formula; symmetry; functional; unit cell volume [Å³]; number of formula units Z
Sc2CoNi3; No. 194; r2SCAN meta-GGA; 163.2; 2